Simulation summary

Sr2HfRuO6 (space group I4/m) was studied in MACE-MPA-0 (machine-learned potential), where its unit cell volume equals 265.4 Å³ and its number of formula units Z equals 2.
LiCuHPS₄ (space group P1, triclinic) was studied in PET-OMAD-S (machine-learned potential), where its unit cell volume (8 atoms) equals 137.2 Å³.